DFT results

[r2SCAN with HSE06 band edges] crystalline HfTiN2 on hafnium oxide, interfacial oxygen 7 nm⁻² (remark: a learned potential made the glass; doubtful): barrier height Φ_Bp = 2.986 eV